Simulation summary

We ran LDA on rhombohedral HgZnSSe in No. 160 and found that its unit cell volume (hexagonal axes, 12 atoms) is 278.3 Å³.